Calculated properties

Ga3B2Bi5 (I-4m2) by DFT-PBEsol -> lowest q = 0 optical phonon frequency ν_opt (minus sign if imaginary) 26.96 cm-1
NiV (No. 11), uniaxial [010] strain of +1.6%, laterally clamped by MEAM (force field) -> lowest q = 0 optical phonon frequency ν_opt (minus sign if imaginary) 152.3 cm-1
Hf2S (No. 194), +2.4% [11-20] uniaxial strain by SevenNet-l3i5 (machine-learned potential) -> lowest q = 0 optical phonon frequency ν_opt (minus sign if imaginary) 46.60 cm-1
PtIn2 (Fm-3m), +1.2% biaxial strain in the (111) plane by PET-OMAD-S (machine-learned potential) -> lowest q = 0 optical phonon frequency ν_opt (minus sign if imaginary) 131.0 cm-1
hexagonal Pd2Ge (P-62m), +3% biaxial strain in the (0001) plane, other dimensions held by DFT-PBEsol -> lowest q = 0 optical phonon frequency ν_opt (minus sign if imaginary) 43.30 cm-1
cubic perovskite NbBaO3 by DFT-HSE06 -> lowest q = 0 optical phonon frequency ν_opt (minus sign if imaginary) 134.2 cm-1
Hf2N2Se (No. 164) by DFT (LDA) -> lowest q = 0 optical phonon frequency ν_opt (minus sign if imaginary) 120.6 cm-1, mean clamped-ion dielectric constant 10.04, directionally averaged long-wavelength refractive index 3.168, birefringence (n_e − n_o) 0.092
ordered Mg0.75Zn0.25O (No. 44) by DFT-PBEsol -> lowest q = 0 optical phonon frequency ν_opt (minus sign if imaginary) 169.2 cm-1
ordered Hf0.5Ti0.5In2Al3 (No. 121) by PET-MAD-S 1.6 (machine-learned potential) -> lowest q = 0 optical phonon frequency ν_opt (minus sign if imaginary) 78.19 cm-1
Ga3Al2BAs6 (P3m1), -0.8% biaxial strain in the (0001) plane by DFT-HSE06 -> lowest q = 0 optical phonon frequency ν_opt (minus sign if imaginary) 43.29 cm-1
AlFeMnMo (No. 99), +1.2% (100) biaxial strain by DFT-r2SCAN -> lowest q = 0 optical phonon frequency ν_opt (minus sign if imaginary) 143.1 cm-1
RuPtAgAl (F-43m) by DFT-PBEsol -> lowest q = 0 optical phonon frequency ν_opt (minus sign if imaginary) 137.4 cm-1